Calculated properties

Cs₂NiO₂ (space group I4/mmm) / DFT-r2SCAN / cell volume V: 262.7 Å³ / number of formula units Z: 2 / volume per atom: 26.27 Å³